[strained cells' levels (r2SCAN, without spin-orbit coupling)] In2Te2S [Cc]: holes' deformation potential = 1.9 eV
[strained cells' levels (r2SCAN, without spin-orbit coupling)] SiAsTe3 [R-3], temperature: 600, bands: hse06, carriers: holes, doping: 19: holes' deformation potential = 2.1 eV